Computed values

We ran r²SCAN on CaPd2Sb2 (No. 139) and found that its colour CIELAB (L*) is 72, its colour CIELAB (a*) is 4, its colour CIELAB (b*) is -1 and its colour CIELAB (C*) is 4.

When TiNbO4 (No. 65) is calculated with r²SCAN+U, the colour CIELAB (L*) is 39, the colour CIELAB (a*) is 11, the colour CIELAB (b*) is -8 and the colour CIELAB (C*) is 14.

We ran r²SCAN on La2ZrRh4Ge3 (P-4m2) and found that its colour CIELAB (L*) is 74, its colour CIELAB (a*) is 0.00, its colour CIELAB (b*) is 3 and its colour CIELAB (C*) is 3.

We ran r²SCAN on HfZrNiSi2 (No. 12) and found that its colour CIELAB (L*) is 75, its colour CIELAB (a*) is 1, its colour CIELAB (b*) is 5 and its colour CIELAB (C*) is 5.

We ran r²SCAN on ScTa2Pt9 (No. 123) and found that its colour CIELAB (L*) is 80, its colour CIELAB (a*) is -1, its colour CIELAB (b*) is -2 and its colour CIELAB (C*) is 2.

We ran r²SCAN on CuAu5Al (No. 63) and found that its colour CIELAB (L*) is 83, its colour CIELAB (a*) is 1, its colour CIELAB (b*) is 5 and its colour CIELAB (C*) is 5.

When CaZrNbIr2 (I-4m2) is calculated with r²SCAN, the colour CIELAB (L*) is 69, the colour CIELAB (a*) is 2, the colour CIELAB (b*) is -2 and the colour CIELAB (C*) is 3.

We ran r²SCAN on Mg2In8Ga (No. 123) and found that its colour CIELAB (L*) is 95, its colour CIELAB (a*) is -1, its colour CIELAB (b*) is 0.00 and its colour CIELAB (C*) is 1.